{"compound": "NaV2O4", "space_group": "Pmmn", "method": "r²SCAN+U", "remark": "the magnetic order is undecided", "magnetic moment [μB/formula unit]": 3.00}